Simulation summary

We ran r²SCAN on IrHfSi (Pnma, #62) and found that its crystal density is 14.07 g/cm³, its atomisation energy per atom is 7.21 eV/atom and its density of states at the Fermi level is 0.577 per eV per atom.
When ordered ZnSe0.875S0.125 (C2, #5) is calculated with HSE, the crystal density is 5.06 g/cm³ and the ΔE vs. competing phases is 4 meV per atom.
When PbSn8Ge (P4/m, #83) is calculated with GGA-PBEsol, the crystal density is 7.822 g/cm³, the nearest-neighbor distance averaged over all atoms is 3.121 Å, the unit cell dimension a is 7.219 Å, the length of lattice vector c is 5.008 Å, the average nearest-neighbor distance around Pb (CN = 12) is 3.408 Å and the average nearest-neighbor distance around Ge (CN = 12) is 3.254 Å.
When 29TiO2·27BaO·24ZrO2·20HfO2 glass is calculated with r2SCAN+rVV10 (remark: a learned potential made the glass), the mass per unit volume is 5.698 g/cm³, the E is 87.126 GPa, the mean coordination of the cations is 6.299, the avg. bond length is 2.286 Å and the formation energy per atom is -3.516 eV/atom.
We ran r²SCAN on ErMo15C8 (Cm) and found that its crystal density is 9.24 g/cm³, its ΔE vs. competing phases is 54 meV per atom and its density of states at the Fermi level is 0.53 per eV per atom.
When Mn2K3O8 (R-3m, #166) is calculated with r2SCAN+U, the crystal density is 2.95 g/cm³.
When Al2Co3V (P4/mmm, #123) is calculated with r²SCAN, the crystal density is 6.709 g/cm³, the nearest-neighbor distance averaged over all atoms is 2.454 Å, the unit cell dimension a is 2.841 Å, the length of lattice vector c is 8.637 Å and the mean distance between the aluminum site and the 12 closest atoms is 2.603 Å.
We ran r2SCAN+rVV10 on BiGa8As7 (F-43m, #216) and found that its crystal density is 5.70 g/cm³ and its atomisation energy per atom is 3.36 eV/atom.
We ran r²SCAN on Fe4KO8 (I4/m, #87) and found that its crystal density is 4.62 g/cm³, its ΔE vs. competing phases is 25 meV per atom, its atomisation energy per atom is 4.79 eV/atom and its density of states at the Fermi level is 0.45 per eV per atom.
We ran r2SCAN+rVV10 on Ge48Si16S36 glass (remark: a learned potential made the glass) and found that its volumetric mass density is 3.59 g/cm³.
We ran r2SCAN+rVV10 on C22H4F8O2 (P-1) and found that its crystal density is 2.03 g/cm³.
We ran r2SCAN+rVV10 on BiAg3Te4 (C2/m, #12) and found that its crystal density is 7.96 g/cm³.
We ran r²SCAN on IrMg4Ge (C2/c, #15) and found that its crystal density is 4.87 g/cm³.
We ran r²SCAN on silicon phosphide (Cm, #8) and found that its crystal density is 2.24 g/cm³ and its atomisation energy per atom is 4.15 eV/atom. Experiment gives SiP (Cmc21) a density of 2.4 g/cm³ (powder).
We ran r2SCAN+rVV10 on Pd3Mg5 (I4/mcm, #140) and found that its crystal density is 5.25 g/cm³, its ΔE vs. competing phases is 47 meV per atom, its atomisation energy per atom is 3.31 eV/atom and its density of states at the Fermi level is 0.34 per eV per atom.
When HfRu2Si (Fm-3m, #225) is calculated with r²SCAN, the crystal density is 11.69 g/cm³, the ΔE vs. competing phases is -82 meV per atom and the atomisation energy per atom is 6.75 eV/atom.
We ran r2SCAN+rVV10 on indium(III) selenide (Cm, #8) and found that its crystal density is 5.96 g/cm³, its ΔE vs. competing phases is 7 meV per atom and its atomisation energy per atom is 3.35 eV/atom. In experiments on In2Se3 (hexagonal), the density is 5.8 g/cm³ (298 K). In experiments on In2Se3 (phase not stated), the cohesive energy is 3.05 eV per atom (heats of formation).
We ran r²SCAN on glassy Fe60Co29Ta11 (remark: a learned potential made the glass) and found that its mass per unit volume is 9.482 g/cm³, its ⟨CN⟩ is 12.7, its avg. bond length is 2.611 Å and its formation energy per atom is 0.0649 eV/atom.
When Pd2BaS3 (P41212, #92) is calculated with r²SCAN (remark: elastically unstable), the crystal density is 5.17 g/cm³.
We ran r2SCAN+U on NiSrSi4O10 (P4/ncc, #130) (no spin) and found that its crystal density is 3.31 g/cm³.
We ran r²SCAN on Zr2CSn (R-3m) and found that its crystal density is 7.126 g/cm³, its nearest-neighbor distance averaged over all atoms is 2.514 Å, its unit cell dimension a is 3.391 Å, its length of lattice vector c is 21.99 Å and its mean distance between the zirconium site and the 3 closest atoms is 2.311 Å. As measured, Zr2CSn (P63/mmc) has a density of 7.2 g/cm³ (theoretical density from lattice parameters).
When Ti2CrO5 (Cmcm, #63) is calculated with r2SCAN+U, the crystal density is 4.03 g/cm³ and the ΔE vs. competing phases is 73 meV per atom.
We ran GGA-PBEsol on Al2AuCo2IrMn2 (Imma, #74) and found that its crystal density is 10.69 g/cm³, its nearest-neighbor distance averaged over all atoms is 2.532 Å, its unit cell dimension a is 5.948 Å, its cell length b is 12.12 Å, its length of lattice vector c is 5.782 Å and its mean distance between the gold site and the 8 closest atoms is 2.601 Å.
When Al2BiGaO6 (R3, #146) (2 + 2 superlattice) is calculated with HSE, the crystal density is 7.079 g/cm³, the nearest-neighbor distance averaged over all atoms is 1.939 Å, the unit cell dimension a is 5.123 Å, the length of lattice vector c is 26.55 Å, the average nearest-neighbor distance around Bi (CN = 6) is 2.346 Å and the average nearest-neighbor distance around Ga (CN = 6) is 2.058 Å.